{"compound": "tetragonal MnGa(001)/orthorhombic LaScO3(100)", "method": "r2SCAN+rVV10", "remark": "this method failed a lab check: work of separation", "interface separation energy [J m-2]": 1.52}
{"compound": "C15H13ClN2O2S", "space_group": "#2", "system": "H vacancy, 2i site at (0.37, 0.48, 0.38)", "method": "HSE06", "remark": "further charges may be stable", "acceptor ionization energy (0/−) [eV]": 1.03, "transition level ε(0/−) measured down from the CBM [eV]": 2.03}
{"compound": "monoclinic MoTe2(001)/cubic Sc3InN(111)", "method": "r2SCAN+rVV10", "interface separation energy [J m-2]": 1.41, "shortest distance across the interface [angstrom]": 2.83, "work function difference (MoTe2 minus Sc3InN) [eV]": 0.74}
{"compound": "TbMn6Ge6 (terbium manganese germanide)", "space_group": "#191", "method": "r2SCAN", "remark": "metallic, and in good metals electrons carry most of the heat", "electronic contribution to the thermal conductivity (WF law, PBEsol, 300 K) [W/(m K)]": 10, "B/G ratio": 1.38, "longitudinal sound velocity [km/s]": 5.68, "vt [km/s]": 3.45, "average sound velocity [km/s]": 3.81, "Debye temp. [K]": 465, "minimal lattice thermal conductivity (k_min) [W/(m K)]": 1.2}
{"compound": "Ni5P2 (nickel phosphide)", "space_group": "#72", "method": "r2SCAN", "mean Bader basin volume V_Bader of Ni [Å³]": 9.8, "mean Bader basin volume V_Bader of P [Å³]": 12.6}
{"compound": "Cs3LiGe4 (cesium lithium germanide)", "space_group": "#62", "method": "HSE06", "volume per atom [Å^3/atom]": 35.9}
{"compound": "YFe4P2 (yttrium iron phosphide)", "space_group": "#136", "method": "r2SCAN", "electronic DOS at the Fermi energy [per eV per atom]": 0.49}
{"compound": "GaAl3N4 (gallium aluminum nitride)", "space_group": "#215", "system": "(110) facet, outermost layer Al2N2, subsurface GaAlN2, from the bulk band edges", "method": "r2SCAN", "E_vac − E_CBM [eV]": 2.27}
{"compound": "Pb3O4 (lead oxide)", "space_group": "#55", "system": "-1.5% biaxial strain parallel to (100)", "method": "M06-SX", "theoretical electronic band gap [eV]": 2.19, "lab value": "unstrained Pb3O4 (P42/mbc): band gap = 2.1 eV (diffuse reflectance spectroscopy)"}
{"compound": "TlAlSe2 (thallium aluminum selenide)", "space_group": "#140", "method": "r2SCAN+rVV10 shifted to the HSE06 gap", "n(0)": 2.78, "ε∞": 7.73, "refractive index n (λ = 589 nm)": 3.13, "Δn(λ → ∞)": 0.111, "double refraction for 589 nm light": 0.083, "direct absorption onset at α = 1 μm⁻¹ [eV]": 1.87}
{"compound": "Be1 Ga1 P3 Si1", "space_group": "#9", "method": "r2SCAN+rVV10", "mass density [g/cc]": 3.12, "signed distance to the hull of all other phases (positive above) [meV atom⁻¹]": 17, "cohesive energy [eV per atom]": 4.19}
{"compound": "Ta4W3Ir", "space_group": "Pmmm", "method": "r2SCAN", "number of 5d electrons per tantalum atom in filled states": 3.9, "centroid of the occupied Ta 5d PDOS (EF = 0) [eV]": -2.72, "number of 5d electrons per tungsten atom in filled states": 5.0, "centroid of the occupied W 5d PDOS (EF = 0) [eV]": -2.32, "number of 5d electrons per iridium atom in filled states": 7.8, "centroid of the occupied Ir 5d PDOS (EF = 0) [eV]": -3.95}
{"compound": "O5 Sb2", "space_group": "#15", "system": "(100) facet, outermost layer O, subsurface Sb", "method": "r2SCAN", "ESS − EV (filled surface states) [eV]": 0.57, "direction-averaged surface stress (tensile positive) [N/m]": 1.8}
{"compound": "La2Pd", "space_group": "Pnma", "method": "r2SCAN", "ħω_p (intraband, unscreened) [eV]": 2.83, "lowest principal unscreened plasma frequency [eV]": 2.30, "energy of the lowest-lying plasmon [eV]": 10.67, "plasmonic quality factor −ε1/ε2 at 633 nm": 0.45, "αs (opaque sample) [%]": 40, "visible light transmittance of a 10 nm film [%]": 31}
{"compound": "SnVO2 (tin vanadium oxide)", "space_group": "#166", "method": "r2SCAN", "bulk modulus K [GPa]": 133}
{"compound": "Ba2LaTaO6 (barium lanthanum tantalum oxide)", "space_group": "#225", "method": "r2SCAN+rVV10", "volume per atom [Å^3/atom]": 16.3}